Calculated properties

Formula	Space group	Case	Theory	Remark	Result	measured
Li₂AuSn₂(001) surface	I4₁/amd, #141	14.7 Å film	r²SCAN+SOC	-	density of states within about 0.2 eV of the Fermi energy 0.402 states/eV per atom	-
ZrMnIrSn	F4̄3m, #216	on the lattice of TiMnIrSn	DFT (PBEsol)	-	largest local magnetic moment (spin contribution) 0.000 μB	-
Y₂Pt(001) surface	Pnma, #62	outermost layer Y, subsurface Pt	DFT (r2SCAN)	-	E_vac − E_F 2.81 eV	-
tetragonal CdSnAs₂ (101)/tetragonal AgInSe₂ (101) heterojunction, lattice match 2	-	-	r²SCAN+rVV10 with dielectric-dependent hybrid r²SCAN band edges	this method missed its lab check	E_v(CdSnAs₂) - E_v(AgInSe₂) 0.98 eV; E_c(CdSnAs₂) - E_c(AgInSe₂) 0.12 eV	-
Ti₂Rh₂SbAs	Pm, #6	Rh vacancy, site 1a at 0.24 0 1.0, in the growth that favours it most	r²SCAN with HSE06 band edges	further charges may be stable	defect formation energy E^f for a mid-gap Fermi level 1.82 eV	-
strontium hafnium oxide	Pnma, #62	-	Boltzmann equation in the hybrid HSE06	-	relative coherence contribution to the lattice thermal conductivity at 300 K (BTE, HSE06) 11.97 %; lattice thermal conductivity anisotropy κ_max/κ_min at 300 K (HSE06) 1; smallest eigenvalue of the HSE06 κ_l tensor at 300 K 4.33 W/(m·K); mean phonon Γ/ω (HSE06, 300 K) 2.8 %; mean phonon thermal conductivity at 300 K from Boltzmann transport with the HSE06 hybrid functional 4.42 W/(m·K)	thermal conductivity = 4.54 W/(m K) (orthorhombic perovskite, ceramic, 298 K, 91% dense, laser flash)
(C₂H₁₀N₂)Br₂	C2/m, #12	-	r²SCAN+rVV10	-	average Bader volume per C atom 8.1 Å3; average Bader volume per H atom 4.1 Å3; average Bader volume per N atom 12.4 Å3; average Bader volume per Br atom 42.4 Å3	-
Fe₂CoNi₂Ir₇	Cmm2, #35	-	hybrid DFT (HSE06)	-	density of states within about 0.4 eV of the Fermi energy 0.551 states/eV per atom; spin polarization near the Fermi level 4.28 %; largest local magnetic moment (spin contribution) 3.568 μB	-
Sr2CeO4	Pbam	-	DFT (r2SCAN)	-	highest infrared-active longitudinal optical mode frequency 555 1/cm	-
MnGeO₄	Pmmm, #47	-	DFT (r2SCAN)	-	enthalpy of formation -1.91 eV/atom	-
La₅YTe₆	C2/m, #12	-	r²SCAN+rVV10	metallic, and in good metals electrons carry most of the heat	ratio of bulk modulus to shear modulus 2.59; longitudinal sound velocity 3.79 km/s; transverse sound velocity 1.91 km/s; average elastic wave velocity v_m 2.15 km/s; T_D 199 K; minimum lattice contribution to the thermal conductivity 0.41 W/(m·K)	-
Ca₂ScBiO₆	R3̄, #148	-	DFT (PBEsol)	-	minimum optical phonon frequency ω_min at the Γ point (imaginary modes negative) 108.4 1/cm; mean electronic dielectric constant ε_∞ 4.885; directionally averaged long-wavelength refractive index 2.210; birefringence n_∥ − n_⊥ relative to the optic axis 0.036	-
film of tetragonal ZrAl₃ (001) on cubic SrTiO₃ (100)	-	-	r²SCAN+rVV10 with HSE06 band edges	this method failed a lab check: a barrier's change between two metals on one substrate	φ_Bn 0.207 eV; φ_Bp 3.13 eV	-
AlTiN₂(001) surface	P4/mmm, #123	outermost layer AlN, subsurface TiN	DFT (r2SCAN)	-	E_vac − E_F 2.57 eV	-
V₂Ru₅AlB₂	P4/mbm, #127	-	DFT (r2SCAN)	-	maximum sphere-projected spin moment 0.57 μB; ΔE (lowest non-altermagnetic order minus lowest altermagnetic order) -6.7 meV per magnetic atom	-
LaMn7O12	C2/m	-	hybrid DFT (HSE06)	-	maximum hole effective mass over all directions 3.5 mₑ; m_h* (DOS) 1.4 mₑ; effective valence band density of states (300 K) 4.4e+19 cm^-3	-